Calculated properties

rhombohedral CaNbO3 (R3c, No. 161) / BEEF-vdW / average DOS within approximately ±0.2 eV of the Fermi level: 0.345 states/eV per atom
Sn2GeC5 (Pm) / r2SCAN / lowest zone-centre optic mode frequency (negative when imaginary): 42.80 1/cm
monoclinic V2OF8 (P2/c, No. 13) / r2SCAN+rVV10 / density-of-states mass of conduction electrons: 15 m₀ / conduction band effective density of states Nc at 300 K: 1.5e+21 per cm³ / energy distance from the lowest conduction band to the next: 0.00 eV / effective mass (holes): 20 m₀ / m*_DOS,h: 14 m₀ / effective density of states for holes at T = 300 K: 1.3e+21 per cm³
tetragonal Sc2TeO6 (scandium tellurate) (P4_2/mnm, No. 136), v_{O}, 4f site at (0.29, 0.29, 0) / r2SCAN with HSE06 band edges (remark: further charges may be stable) / ε(2+/+) − Ev: 1.82 eV / Ec − ε(2+/+): 2.53 eV / ε(+/0) − Ev: 1.83 eV / Ec − ε(+/0): 2.52 eV